| formula | space group | case | functional | remark | result | experiment |
|---|---|---|---|---|---|---|
| orthorhombic Ru₅Si₃(010) contact to rhombohedral YOF(0001) | - | - | r2SCAN+rVV10 with HSE06 band edges | this method failed a lab check: a barrier's change between two metals on one substrate | Schottky barrier height for electrons 3.06 eV; Schottky barrier height for holes 3.60 eV | - |
| Co2FeAl | Fm-3m | dilute Sc solute | r²SCAN | it replaces Fe | ΔH_sol at saturation 0.43 eV; misfit volume ΔV 6.6 Å³ per solute atom; magnetic moment of the solute atom -0.3 μ_B | - |
| Gd1 H1 O1 S1 | P2₁/m | - | r²SCAN | - | principal component of the electric field gradient at the sulfur site -0.96 ×10²¹ V/m²; sulfur electric field gradient (EFG) asymmetry parameter 0.83; magnitude of the S quadrupole coupling constant 1.61 MHz; highest ν_NQR(S) 0.895 MHz | - |
| interface of In₀.₂₅Al₀.₆₂₅Ga₀.₁₂₅As₀.₁₂₅P₀.₈₇₅ with In₀.₀₆₂₅Al₀.₃₇₅Ga₀.₅₆₂₅As (substrate: GaAs(110)) | - | - | HSE06 + spin-orbit coupling | - | conduction band offset Ec(In₀.₀₆₂₅Al₀.₃₇₅Ga₀.₅₆₂₅As) − Ec(In₀.₂₅Al₀.₆₂₅Ga₀.₁₂₅As₀.₁₂₅P₀.₈₇₅) 0.202 eV; valence band offset Ev(In₀.₂₅Al₀.₆₂₅Ga₀.₁₂₅As₀.₁₂₅P₀.₈₇₅) − Ev(In₀.₀₆₂₅Al₀.₃₇₅Ga₀.₅₆₂₅As) -0.554 eV; computed band gap Eg of In₀.₂₅Al₀.₆₂₅Ga₀.₁₂₅As₀.₁₂₅P₀.₈₇₅ 2.10 eV; computed band gap Eg of In₀.₀₆₂₅Al₀.₃₇₅Ga₀.₅₆₂₅As 1.75 eV | - |
| In2 Pt2 Sc1 | Pmmn | - | r²SCAN | - | shortest Pt–In distance 2.74 Å; shortest Sc–Pt distance 2.75 Å | - |
| non-crystalline silicon-nitrogen (77 at.% Si and 23 at.% N, ρ = 2.402 g/cm³) | - | - | r2SCAN+rVV10 | a learned potential made the glass; this method failed its lab check; its conductivities tend to be low | thermal conductivity at 600 K from Allen-Feldman theory 0.856 W/mK | - |
| Be1 O1 | P4₂/mnm | at 2.5 GPa | HSEsol | - | computed minimum direct energy gap 9.091 eV | Be1 O1 (P63mc) at ambient pressure: band gap = 10.4 eV |
| Cu2MnCr3Se8 | R-3m | - | r²SCAN | - | shortest Cu–Se distance 2.37 Å; shortest Cr–Se distance 2.52 Å; shortest Mn–Se distance 2.52 Å | - |